Computed values

PET-OMAD-S (machine-learned potential) predicts that InB₃N₃As (No. 160) has a unit-cell volume (hexagonal axes) of 240.7 Å³ and a number of atoms in the cell of 24. DFT (PBEsol) gives Hg3SSeTe (P3m1) a cell volume V of 176.6 Å³ and a number of atoms in the cell of 6. r2SCAN meta-GGA gives GeMoO4 (R-3m) a unit cell volume (hexagonal axes, Z = 3) of 233.8 Å³. MACE-MPA-0 (machine-learned potential) gives ScInN₂ (No. 12) a conventional cell volume of 293.2 Å³ and a number of atoms in the cell of 24. r2SCAN meta-GGA gives LiSr₂Bi₂O₆ (No. 4) a cell volume of 335.9 Å³ and a number of formula units Z of 2. MACE-MPA-0 (machine-learned potential) predicts that Ti₂Co₃Ga (No. 164) has a cell volume V of 151.7 Å³ and a number of formula units Z of 2. r2SCAN+rVV10 predicts that Zn₂TeS (No. 31) has a cell volume V of 561.6 Å³ and a number of atoms in the cell of 24. DFT-LDA predicts that Nb2Si3C4Ge (R3m) has a cell volume V (hexagonal axes, 30 atoms) of 382.2 Å³ and a volume per atom of 12.74 Å³. HSEsol predicts that RbAgTe (No. 129) has a conventional cell volume of 190.2 Å³, a number of atoms in the cell of 6 and a volume per atom of 31.70 Å³. r2SCAN meta-GGA predicts that Sc2In3 (P4/m) has a unit cell volume of 225.9 Å³, a number of formula units Z of 2 and a volume per atom of 22.59 Å³. r2SCAN meta-GGA predicts that Na₇Pd₄As (No. 123) has a unit cell volume of 330.2 Å³ and a number of formula units Z of 1. DFT-LDA predicts that YTlSe₂ (No. 166) has a conventional cell volume (hexagonal axes, 12 atoms) of 321.2 Å³. HSE12s gives ZrHfNbN₃ (No. 156) a volume of the conventional unit cell (6 atoms) of 67.45 Å³ and a volume per atom of 11.24 Å³. MACE-MPA-0 (machine-learned potential) gives SrCu3O4 (Cmmm) a cell volume V of 221.5 Å³ and a number of formula units Z of 2. r2SCAN meta-GGA gives Mg₂Hg₂RuO₆ (No. 12) a unit cell volume (Z = 2) of 298.8 Å³ and a volume per atom of 13.58 Å³. DFT (PBEsol) predicts that USnTe (No. 129) has a cell volume of 155.8 Å³ and a number of atoms in the cell of 6. HSE06 hybrid DFT gives kesterite-type copper zinc tin sulfide a unit cell volume of 323.4 Å³ and a number of formula units Z of 2. HSEsol predicts that HfTiNbAu (P4mm) has a unit cell volume (Z = 1) of 71.27 Å³. r2SCAN meta-GGA gives Ba2ZnN2 (I4/mmm) a volume of the conventional unit cell of 225.0 Å³ and a number of formula units Z of 2. DFT (PBEsol) gives La₃HfN₂ (No. 139) a unit cell volume (12 atoms) of 255.9 Å³. PET-OMat-S+D3(BJ) (machine-learned potential) gives selenium (No. 5) a unit cell volume of 151.8 Å³, a number of atoms in the cell of 6 and a volume per atom of 25.29 Å³. r2SCAN meta-GGA gives yttrium sesquiselenide (No. 12) a unit-cell volume (Z = 4) of 578.6 Å³. mBEEF gives Si₇C (No. 25) a cell volume (Z = 1) of 136.8 Å³ and a volume per atom of 17.10 Å³. r2SCAN meta-GGA gives MoNiPt2 (Pmmn) a cell volume of 112.5 Å³ and a number of formula units Z of 2.